Q: What does r2SCAN+rVV10 give for V(SH)S (P21/m)?
A: The hole effective mass along b is 1.7 m0, the m_h* (3° from a) is 3.5 m0 and the hole eff. mass (3° from ab-plane normal) is 6.4 m0.